Q: What does Boltzmann equation in the hybrid HSE06 give for cubic FeBa$_2$SbO$_6$ [No. 225] (temperature: 300)?
A: The mean width of the phonons, as a share of their frequency, at 300 K by the Boltzmann equation in HSE06 is 2.11 % and the share of the lattice thermal conductivity that is tunnelling between modes at 300 K by the Boltzmann equation in HSE06 is 6.25 %.